Formula; Space group; Functional; Result
Li₂AlGaSe₄; I4̄, tetragonal; PET-OMAD-S (machine-learned potential); bulk modulus K 38 GPa
TaO(PO₄); Cc, monoclinic; r2SCAN; elastic constant C46 -3.4 GPa
Ni₈Pt₆Al; P1̄, triclinic; r2SCAN; "Fermi-level DOS including spin-orbit effects 0.99 per eV per atom; cohesive energy per atom with spin-orbit coupling (SOC) 4.94 eV atom⁻¹"
trigonal HfSe₂(0001)/hexagonal GaN(0001)A stack; -; r2SCAN+rVV10; "work of separation per unit area 0.85 J/m^2; shortest interatomic distance across the interface 1.88 angstrom; interfacial dipole 0.80 eV"
Ra₂La(CO₃)₃F; P2₁/m, monoclinic; r2SCAN; "mean Bader charge on radium atoms 1.73 e; mean Bader charge on lanthanum atoms 2.31 e; mean Bader charge on carbon atoms 2.34 e; mean Bader charge on oxygen atoms -1.33 e; mean Bader charge on fluorine atoms -0.84 e"
Ge₂C; I4̄m2, tetragonal; SCAN; near-Fermi-level density of states (DOS, window half-width ≈ 0.2 eV) 0.031 states/eV per atom
Nb₅Si₃B; P6₃/mcm, hexagonal; r2SCAN; "superconducting gap Δ 0.20 meV; relative width of the superconducting gap distribution 29 %; superconducting London penetration depth 67 nm; coherence length ξ 270 nm; electronic specific heat coefficient γ including electron-phonon enhancement 15 mJ/(K² mol of formula units); N_↑(EF) + N_↓(EF) 0.47 per eV per atom"
Mg2NiO3; P-3m1; HSE06; theoretical band gap Eg 5.1 eV
Sm₂US₅; Pnma, orthorhombic; r2SCAN; "elastic constant C44 45.7 GPa; elastic constant C55 43.2 GPa; elastic constant C66 42.1 GPa"
La₆RuZn₅; Immm, orthorhombic; r2SCAN; "CIE 1976 lightness 82; a* -3; CIELAB b* 2; chroma C* 3"
RhSn; P6/mmm, hexagonal; r2SCAN; "mean Bader charge on rhodium atoms -0.63 e; mean Bader charge on tin atoms 0.63 e"
Hf₂Zr₂S₅O; Cm, monoclinic; PBEsol; theoretical band gap Eg 0.0 eV